Within PBEsol, Ba₄Ga₄Al₃Si (I4̄2m) is found to have a volume of the unit cell of 639.2 Å³, a number of formula units Z of 2 and a volume per atom of 26.64 Å³.
Within r²SCAN0, L12 Fe₃Pt is found to have a volume of the conventional unit cell of 53.56 Å³ and a number of atoms in the cell of 4.
Within PBE, lanthanum aluminate (P6̄m2) is found to have a unit cell volume of 84.92 Å³ and a number of atoms in the cell of 5.
Within LDA, NiAs-type aluminum arsenide is found to have a volume of the conventional unit cell of 70.29 Å³ and a number of atoms in the cell of 4.
Within PBEsol, CaRhO₆I (P312) is found to have a conventional cell volume (9 atoms) of 115.8 Å³.
Within HSE06, Li₂HfIn₃ (P4/mmm) is found to have a volume of the unit cell of 116.9 Å³ and a number of atoms in the cell of 6.
CsRb3Ag2P2 (Pm) was studied in r²SCAN+rVV10, where its unit-cell volume equals 250.3 Å³ and its number of formula units Z equals 1.
dolomite calcium magnesium carbonate (R3̄) was studied in r²SCAN+rVV10, where its unit cell volume (hexagonal axes) equals 315.3 Å³ and its number of atoms in the cell equals 30.
Within BEEF-vdW, manganese phosphorus triselenide (R3̄) is found to have a cell volume V (hexagonal axes, Z = 6) of 780.3 Å³ and a volume per atom of 26.01 Å³.
Be₆Hg₂MgZn₃Te₁₂ (Cm) was studied in HSE06, where its conventional cell volume equals 1291 Å³ and its number of formula units Z equals 2.
Within LDA, Y₄HfRu (P4/mmm) is found to have a conventional cell volume of 149.1 Å³, a number of formula units Z of 1 and a volume per atom of 24.85 Å³.
Sc₃PtGaAl₂SnGe (Ima2) was studied in PBEsol, where its cell volume equals 653.1 Å³ and its number of formula units Z equals 4.
Within r²SCAN, HfTiPd₂Sn₂ (Pm) is found to have a unit cell volume of 488.4 Å³, a number of formula units Z of 4 and a volume per atom of 20.35 Å³.
Ag3Ru5Te10 (P21/c) was studied in r²SCAN+rVV10, where its unit cell volume (Z = 2) equals 797.8 Å³.
Within SevenNet-l3i5 (machine-learned potential), InGaTeSe (P2/m) is found to have a unit cell volume (12 atoms) of 324.7 Å³.
TmPd₄In₃ (Im3̄m) was studied in PBE, where its cell volume V (16 atoms) equals 298.9 Å³ and its volume per atom equals 18.68 Å³.
Within r²SCAN, LaRhSi (P4/nmm) is found to have a unit cell volume of 131.9 Å³, a number of atoms in the cell of 6 and a volume per atom of 21.99 Å³.
CdInGaSe₂Te₂ (C2) was studied in r²SCAN+D4, where its cell volume V (Z = 2) equals 432.5 Å³.
RePd₂PtO₆ (Cmmm) was studied in r²SCAN, where its cell volume V (Z = 2) equals 227.0 Å³ and its volume per atom equals 11.35 Å³.
Within r²SCAN, Ag₂Ga₃Al₃ (C2/m) is found to have a unit cell volume (16 atoms) of 277.9 Å³.
Within r²SCAN, Pt₂Nb₄N₃ (P3̄m1) is found to have a unit cell volume (Z = 1) of 113.5 Å³.
Within PBEsol, KBa (Pm3̄m) (remark: doubtful) is found to have a volume of the unit cell (2 atoms) of 130.2 Å³.
CaScTaCu2 (I-4m2) was studied in HISS (remark: doubtful: it relaxed to a cell whose proportions differ from the given one's by over 8%), where its volume of the conventional unit cell (10 atoms) equals 210.0 Å³ and its volume per atom equals 21.00 Å³.
Ba₂SeF₂ (I4/mmm) was studied in vdW-DF-cx, where its volume of the conventional unit cell equals 236.8 Å³ and its number of atoms in the cell equals 10.